Calculated properties

Boltzmann equation in r²SCAN+rVV10 gives tetragonal Cd$_{3}$BeTe$_{4}$ in I$\bar{4}$2m, no. 121 (temperature: 300, grain: 20) an isotropic average of the lattice thermal conductivity tensor at 300 K (Boltzmann transport, r2SCAN meta-GGA) of 4.07 W/(m·K), a lowest principal lattice thermal conductivity at 300 K from the phonon Boltzmann equation with r2SCAN force constants of 3.51 W/(m·K), a κ$_{ph}$ anisotropy ratio (max/min, 300 K, r2SCAN-BTE) of 1.24, an average phonon linewidth-to-frequency ratio at 300 K from the Boltzmann transport equation with r2SCAN of 1.18 %, a Wigner coherence term as a fraction of the total lattice thermal conductivity at 300 K (r2SCAN, Boltzmann transport) of 1.95 % and an orientationally averaged lattice contribution to the thermal conductivity for a crystallite size of 20 nm at 300 K (vdW-corrected r2SCAN) of 1.14 W/(m·K).
Boltzmann equation in r²SCAN predicts that tetragonal NaBa$_{2}$ReO$_{6}$ in I4/m, no. 87 (temperature: 300) has an isotropic average of the lattice thermal conductivity tensor at 300 K (Boltzmann transport, r2SCAN meta-GGA) of 1.28 W/(m·K), a lowest principal lattice thermal conductivity at 300 K from the phonon Boltzmann equation with r2SCAN force constants of 1.20 W/(m·K), a κ$_{ph}$ anisotropy ratio (max/min, 300 K, r2SCAN-BTE) of 1.10, a r2SCAN average phonon linewidth-to-frequency ratio at 300 K of 6.3 % and an off-diagonal share of κ$_{lat}$ at 300 K with the r2SCAN meta-GGA of 24.4 %.
Boltzmann equation in r²SCAN+rVV10 gives monoclinic NbSe$_{2}$I$_{2}$ in C2/m, no. 12 (temperature: 300) an isotropic average of the lattice thermal conductivity tensor at 300 K (Boltzmann transport, r2SCAN meta-GGA) of 2.66 W/(m·K), a lowest principal lattice thermal conductivity at 300 K from the phonon Boltzmann equation with r2SCAN force constants of 0.69 W/(m·K), a κ$_{ph}$ anisotropy ratio (max/min, 300 K, r2SCAN-BTE) of 6.07, an average phonon linewidth-to-frequency ratio at 300 K from the Boltzmann transport equation with r2SCAN of 1.56 % and a Wigner coherence term as a fraction of the total lattice thermal conductivity at 300 K (r2SCAN, Boltzmann transport) of 2.70 %.
Boltzmann equation in r²SCAN predicts that trigonal TlAg$_{2}$InO$_{4}$ in P$\bar{3}$m1, no. 164 (temperature: 300, grain: 50) (remark: without scattering by electrons) has an isotropic average of the lattice thermal conductivity tensor at 300 K (Boltzmann transport, r2SCAN meta-GGA) of 9.56 W/(m·K), a lowest principal lattice thermal conductivity at 300 K from the phonon Boltzmann equation with r2SCAN force constants of 8.46 W/(m·K), a κ$_{ph}$ anisotropy ratio (max/min, 300 K, r2SCAN-BTE) of 1.39 and a direction-averaged κ$_{L}$ (r2SCAN, 300 K, 50 nm grains) of 4.8 W/(m·K).
Boltzmann equation in r²SCAN predicts that tetragonal ordered AlSb$_{0.5}$As$_{0.5}$ in I$\bar{4}$2d, no. 122 (temperature: 300) has an isotropic average of the lattice thermal conductivity tensor at 300 K (Boltzmann transport, r2SCAN meta-GGA) of 43.53 W/(m·K), a lowest principal lattice thermal conductivity at 300 K from the phonon Boltzmann equation with r2SCAN force constants of 40.73 W/(m·K), a κ$_{ph}$ anisotropy ratio (max/min, 300 K, r2SCAN-BTE) of 1.10, an average phonon linewidth-to-frequency ratio at 300 K from the Boltzmann transport equation with r2SCAN of 0.23 % and a Wigner coherence term as a fraction of the total lattice thermal conductivity at 300 K (r2SCAN, Boltzmann transport) of 0.48 %.
Boltzmann equation in r²SCAN gives orthorhombic CuInSeS in Pmm2, no. 25 (temperature: 300) an isotropic average of the lattice thermal conductivity tensor at 300 K (Boltzmann transport, r2SCAN meta-GGA) of 8.14 W/(m·K), a lowest principal lattice thermal conductivity at 300 K from the phonon Boltzmann equation with r2SCAN force constants of 6.72 W/(m·K), a κ$_{ph}$ anisotropy ratio (max/min, 300 K, r2SCAN-BTE) of 1.38, a r2SCAN average phonon linewidth-to-frequency ratio at 300 K of 2.9 % and a Wigner coherence term as a fraction of the total lattice thermal conductivity at 300 K (r2SCAN, Boltzmann transport) of 1.00 %.